Computed values

D019 GaFe3 (No. 194) by DFT-PBEsol => EPC constant λ for minority-spin electrons 0.48, spin-resolved λ_tr for the minority channel 0.48